* ordered Hf<sub>0.25</sub>Zr<sub>0.75</sub>Rh [P4/mmm]: r²SCAN free-carrier plasma frequency 6.09 eV, Fermi-surface rms average of v<sub>F</sub> 5.22 ×10⁵ m/s, ρ<sub>0λ</sub> product 7.20 ×10⁻¹⁶ Ω m², plasma frequency along the direction where it is lowest 5.79 eV, maximum plasma frequency 6.24 eV, resistivity scaling figure of merit ρλ for the best axis 6.77 ×10⁻¹⁶ Ω m²
* BiPdBaSb [Cmcm]: r2SCAN+rVV10 free-carrier plasma frequency 3.48 eV, Fermi-surface rms average of v<sub>F</sub> 6.79 ×10⁵ m/s, ρ<sub>0λ</sub> product 29.3 ×10⁻¹⁶ Ω m², plasma frequency along the direction where it is lowest 2.19 eV, maximum plasma frequency 4.51 eV, resistivity scaling figure of merit ρλ for the best axis 18.8 ×10⁻¹⁶ Ω m²
* InAg<sub>2</sub>Mg<sub>5</sub> [I4/mcm]: r²SCAN free-carrier plasma frequency 5.02 eV, Fermi-surface rms average of v<sub>F</sub> 8.23 ×10⁵ m/s, ρ<sub>0λ</sub> product 17.2 ×10⁻¹⁶ Ω m², plasma frequency along the direction where it is lowest 5.02 eV, maximum plasma frequency 5.03 eV, resistivity scaling figure of merit ρλ for the best axis 17.1 ×10⁻¹⁶ Ω m²
* Pt<sub>3</sub>Ni<sub>2</sub>Nb<sub>3</sub> [Immm]: r²SCAN free-carrier plasma frequency 4.36 eV, Fermi-surface rms average of v<sub>F</sub> 3.56 ×10⁵ m/s, ρ<sub>0λ</sub> product 10.4 ×10⁻¹⁶ Ω m², plasma frequency along the direction where it is lowest 3.33 eV, maximum plasma frequency 5.52 eV, resistivity scaling figure of merit ρλ for the best axis 7.12 ×10⁻¹⁶ Ω m²
* Ga<sub>3</sub>CuIr<sub>4</sub>Y<sub>2</sub> [P-4m2]: r²SCAN free-carrier plasma frequency 3.73 eV, Fermi-surface rms average of v<sub>F</sub> 4.75 ×10⁵ m/s, ρ<sub>0λ</sub> product 17.6 ×10⁻¹⁶ Ω m², plasma frequency along the direction where it is lowest 2.27 eV, maximum plasma frequency 4.28 eV, resistivity scaling figure of merit ρλ for the best axis 13.5 ×10⁻¹⁶ Ω m²
* W<sub>8</sub>VNb<sub>2</sub> [C2/m]: r²SCAN free-carrier plasma frequency 6.25 eV, Fermi-surface rms average of v<sub>F</sub> 7.71 ×10⁵ m/s, ρ<sub>0λ</sub> product 10.4 ×10⁻¹⁶ Ω m², plasma frequency along the direction where it is lowest 5.81 eV, maximum plasma frequency 6.66 eV, resistivity scaling figure of merit ρλ for the best axis 9.17 ×10⁻¹⁶ Ω m²
* PtMoTiZr [F-43m]: r²SCAN free-carrier plasma frequency 3.40 eV, Fermi-surface rms average of v<sub>F</sub> 4.14 ×10⁵ m/s, ρ<sub>0λ</sub> product 18.7 ×10⁻¹⁶ Ω m²
* C15b Be<sub>5</sub>Au: r²SCAN free-carrier plasma frequency 5.80 eV, Fermi-surface rms average of v<sub>F</sub> 8.92 ×10⁵ m/s, ρ<sub>0λ</sub> product 13.3 ×10⁻¹⁶ Ω m²
* PbCuDy [P6<sub>3</sub>/mmc]: r²SCAN free-carrier plasma frequency 3.09 eV, Fermi-surface rms average of v<sub>F</sub> 5.35 ×10⁵ m/s, ρ<sub>0λ</sub> product 29.7 ×10⁻¹⁶ Ω m², plasma frequency along the direction where it is lowest 2.22 eV, maximum plasma frequency 3.45 eV, resistivity scaling figure of merit ρλ for the best axis 25.8 ×10⁻¹⁶ Ω m²
* PtAu2Zn2 [Cmmm]: r²SCAN free-carrier plasma frequency 7.15 eV, Fermi-surface rms average of v<sub>F</sub> 12.3 ×10⁵ m/s, ρ<sub>0λ</sub> product 12.1 ×10⁻¹⁶ Ω m², plasma frequency along the direction where it is lowest 6.53 eV, maximum plasma frequency 8.01 eV, resistivity scaling figure of merit ρλ for the best axis 9.80 ×10⁻¹⁶ Ω m²
* TbNiAl₄ [Cmcm, No. 63]: r²SCAN free-carrier plasma frequency 4.38 eV, Fermi-surface rms average of v<sub>F</sub> 6.13 ×10⁵ m/s, ρ<sub>0λ</sub> product 16.8 ×10⁻¹⁶ Ω m², plasma frequency along the direction where it is lowest 3.01 eV, maximum plasma frequency 5.13 eV, resistivity scaling figure of merit ρλ for the best axis 12.4 ×10⁻¹⁶ Ω m²
* YAg8Zn4 [I4/mmm]: r²SCAN free-carrier plasma frequency 5.88 eV, Fermi-surface rms average of v<sub>F</sub> 8.25 ×10⁵ m/s, ρ<sub>0λ</sub> product 12.3 ×10⁻¹⁶ Ω m², plasma frequency along the direction where it is lowest 5.86 eV, maximum plasma frequency 5.89 eV, resistivity scaling figure of merit ρλ for the best axis 12.2 ×10⁻¹⁶ Ω m²
* Sn<sub>4</sub>CuBa [Cmcm]: r²SCAN free-carrier plasma frequency 4.66 eV, Fermi-surface rms average of v<sub>F</sub> 7.34 ×10⁵ m/s, ρ<sub>0λ</sub> product 17.8 ×10⁻¹⁶ Ω m², plasma frequency along the direction where it is lowest 4.51 eV, maximum plasma frequency 4.80 eV, resistivity scaling figure of merit ρλ for the best axis 17.1 ×10⁻¹⁶ Ω m²
* Zn<sub>3</sub>Cr<sub>4</sub>Zr<sub>2</sub>C<sub>3</sub> [C2/c]: r²SCAN free-carrier plasma frequency 1.33 eV, Fermi-surface rms average of v<sub>F</sub> 1.42 ×10⁵ m/s, ρ<sub>0λ</sub> product 44.6 ×10⁻¹⁶ Ω m², plasma frequency along the direction where it is lowest 1.27 eV, maximum plasma frequency 1.43 eV, resistivity scaling figure of merit ρλ for the best axis 40.4 ×10⁻¹⁶ Ω m²
* AgSb2TeS3 [R-3m]: r2SCAN+rVV10 free-carrier plasma frequency 1.82 eV, Fermi-surface rms average of v<sub>F</sub> 3.05 ×10⁵ m/s, ρ<sub>0λ</sub> product 49.8 ×10⁻¹⁶ Ω m², plasma frequency along the direction where it is lowest 1.70 eV, maximum plasma frequency 1.87 eV, resistivity scaling figure of merit ρλ for the best axis 44.5 ×10⁻¹⁶ Ω m²
* AlMn<sub>6</sub>Ge [P4/mmm]: r²SCAN free-carrier plasma frequency 2.77 eV, Fermi-surface rms average of v<sub>F</sub> 3.02 ×10⁵ m/s, plasma frequency along the direction where it is lowest 2.77 eV, maximum plasma frequency 2.78 eV
* HfCu4Be [R3m]: r²SCAN free-carrier plasma frequency 1.86 eV, Fermi-surface rms average of v<sub>F</sub> 5.11 ×10⁵ m/s, ρ<sub>0λ</sub> product 77.0 ×10⁻¹⁶ Ω m², plasma frequency along the direction where it is lowest 1.81 eV, maximum plasma frequency 1.89 eV, resistivity scaling figure of merit ρλ for the best axis 74.6 ×10⁻¹⁶ Ω m²
* AlHf<sub>4</sub>C<sub>2</sub>P [P-6m2]: r²SCAN free-carrier plasma frequency 3.96 eV, Fermi-surface rms average of v<sub>F</sub> 5.09 ×10⁵ m/s, ρ<sub>0λ</sub> product 16.5 ×10⁻¹⁶ Ω m², plasma frequency along the direction where it is lowest 1.61 eV, maximum plasma frequency 4.71 eV, resistivity scaling figure of merit ρλ for the best axis 11.7 ×10⁻¹⁶ Ω m²
* Zr3RhPt2ZnIn2 [Amm2]: r²SCAN free-carrier plasma frequency 3.02 eV, Fermi-surface rms average of v<sub>F</sub> 3.19 ×10⁵ m/s, ρ<sub>0λ</sub> product 19.6 ×10⁻¹⁶ Ω m², plasma frequency along the direction where it is lowest 1.70 eV, maximum plasma frequency 4.42 eV, resistivity scaling figure of merit ρλ for the best axis 10.5 ×10⁻¹⁶ Ω m²
* Bi<sub>3</sub>Rh<sub>2</sub> [R-3c]: r²SCAN free-carrier plasma frequency 2.55 eV, Fermi-surface rms average of v<sub>F</sub> 3.07 ×10⁵ m/s, ρ<sub>0λ</sub> product 26.6 ×10⁻¹⁶ Ω m², plasma frequency along the direction where it is lowest 2.17 eV, maximum plasma frequency 2.73 eV, resistivity scaling figure of merit ρλ for the best axis 23.9 ×10⁻¹⁶ Ω m²
* Rh<sub>2</sub>CoCa<sub>2</sub> [Immm]: r²SCAN free-carrier plasma frequency 3.70 eV, Fermi-surface rms average of v<sub>F</sub> 4.82 ×10⁵ m/s, ρ<sub>0λ</sub> product 18.7 ×10⁻¹⁶ Ω m², plasma frequency along the direction where it is lowest 1.42 eV, maximum plasma frequency 4.86 eV, resistivity scaling figure of merit ρλ for the best axis 11.3 ×10⁻¹⁶ Ω m²
* CaCuP [I41md]: r²SCAN free-carrier plasma frequency 1.82 eV, Fermi-surface rms average of v<sub>F</sub> 2.89 ×10⁵ m/s, ρ<sub>0λ</sub> product 44.9 ×10⁻¹⁶ Ω m², plasma frequency along the direction where it is lowest 1.67 eV, maximum plasma frequency 1.89 eV, resistivity scaling figure of merit ρλ for the best axis 39.1 ×10⁻¹⁶ Ω m²
* Pd<sub>2</sub>PTe<sub>2</sub> [P6<sub>3</sub>/mmc]: r2SCAN+rVV10 free-carrier plasma frequency 4.97 eV, Fermi-surface rms average of v<sub>F</sub> 6.24 ×10⁵ m/s, ρ<sub>0λ</sub> product 13.2 ×10⁻¹⁶ Ω m², plasma frequency along the direction where it is lowest 4.87 eV, maximum plasma frequency 5.16 eV, resistivity scaling figure of merit ρλ for the best axis 12.5 ×10⁻¹⁶ Ω m²
* Tl<sub>3</sub>Tb<sub>5</sub> [I4/mcm]: r²SCAN free-carrier plasma frequency 1.92 eV, Fermi-surface rms average of v<sub>F</sub> 2.85 ×10⁵ m/s, ρ<sub>0λ</sub> product 44.7 ×10⁻¹⁶ Ω m², plasma frequency along the direction where it is lowest 1.34 eV, maximum plasma frequency 2.73 eV, resistivity scaling figure of merit ρλ for the best axis 26.2 ×10⁻¹⁶ Ω m²